* Ti3Se2Te4 (P-3m1): HSE06+D3(BJ) D(E) averaged from about 0.2 eV below to about 0.2 eV above E_F 0.299 states/eV per atom
* In₃SnSr (Cmcm): DFT-r2SCAN reflectance at 450 nm 65 %, reflectance at 550 nm 63 %, reflectance at 633 nm 59 %, reflectance at 650 nm 59 %
* Cu₃O₆Sc (Cmmm): DFT-r2SCAN formation energy from the elements -1.4 eV per atom
* Mo₃S₂Se₃Te (Cm), atomically thin sheet, 2-layer slab: HSE06+D3(BJ) average electron effective mass 0.47 m_e